GaN channel with an a-Ge0.8Al0.2O1.9 dielectric; r2SCAN with hybrid band edges (remark: a learned potential made the glass); hole barrier: 2.085 eV
Mo3W on a-SiO2; r2SCAN with HSE06 band edges (remark: a learned potential made the glass; doubtful); hole barrier: 5.28 eV
Ru3Sr on a-Al2O3; r2SCAN with HSE06 band edges (remark: a learned potential made the glass; doubtful); hole barrier: 5.06 eV
amorphous Ta0.9Ge0.1O2.45 on GaN; r2SCAN with hybrid band edges (remark: a learned potential made the glass); hole barrier: 1.337 eV
Tc3Ni on a-Al2O3; r2SCAN with HSE06 band edges (remark: a learned potential made the glass; doubtful); hole barrier: 4.05 eV
largely disordered MgRu on a-HfO2, with 7 interfacial O atoms per nm²; r2SCAN with HSE06 band edges (remark: a learned potential made the glass; doubtful); hole barrier: 4.081 eV
MoSi3 on a-HfO2; r2SCAN with HSE06 band edges (remark: a learned potential made the glass; doubtful); hole barrier: 4.039 eV
ReZr on amorphous HfO2; r2SCAN with HSE06 band edges (remark: a learned potential made the glass; doubtful); hole barrier: 4.321 eV
crystalline HfAlN2 on amorphous ZrO2 with 7 O/nm² between them; r2SCAN with HSE06 band edges (remark: a learned potential made the glass; doubtful); hole barrier: 2.67 eV
BeZr on amorphous HfO2; r2SCAN with HSE06 band edges (remark: a learned potential made the glass; doubtful); hole barrier: 4.394 eV
Ba3Cu on a-Al2O3; r2SCAN with HSE06 band edges (remark: a learned potential made the glass; doubtful); hole barrier: 5.264 eV
largely disordered NiZr on a-HfO2, with 7 interfacial O atoms per nm²; r2SCAN with HSE06 band edges (remark: a learned potential made the glass; doubtful); hole barrier: 4.222 eV
amorphous Ba0.6Ca0.4O1 on GaN; r2SCAN with hybrid band edges (remark: a learned potential made the glass); hole barrier: -0.379 eV
crystalline Mo3Ru on amorphous ZrO2 with 7 O/nm² between them; r2SCAN with HSE06 band edges (remark: a learned potential made the glass; doubtful); hole barrier: 3.349 eV
crystalline Ir3Al on amorphous Al2O3 with 2 O/nm² between them; r2SCAN with HSE06 band edges (remark: a learned potential made the glass; doubtful); hole barrier: 3.445 eV
4H-SiC channel with an a-Ti0.9Hf0.1O1.45N0.36 dielectric; r2SCAN with hybrid band edges (remark: a learned potential made the glass); hole barrier: 1.058 eV
GaN channel with an a-Al0.6Sc0.4O1.5 dielectric; r2SCAN with hybrid band edges (remark: a learned potential made the glass); hole barrier: 1.21 eV
Hf3Be on amorphous ZrO2; r2SCAN with HSE06 band edges (remark: a learned potential made the glass; doubtful); hole barrier: 4.23 eV
Pd3Ca on a-HfO2; r2SCAN with HSE06 band edges (remark: a learned potential made the glass; doubtful); hole barrier: 3.87 eV
crystalline Hf3TaN4 on a-ZrO2, with 2 interfacial O atoms per nm²; r2SCAN with HSE06 band edges (remark: a learned potential made the glass; doubtful); hole barrier: 4.149 eV
crystalline Ni3Pt on amorphous ZrO2; r2SCAN with HSE06 band edges (remark: a learned potential made the glass; doubtful); hole barrier: 3.312 eV
PdRh on amorphous ZrO2; r2SCAN with HSE06 band edges (remark: a learned potential made the glass; doubtful); hole barrier: 3.06 eV
Pb on amorphous ZrO2; r2SCAN with HSE06 band edges (remark: a learned potential made the glass; doubtful); hole barrier: 3.78 eV
GaN channel with an a-AlGaO3 dielectric; r2SCAN with hybrid band edges (remark: a learned potential made the glass); hole barrier: 1.452 eV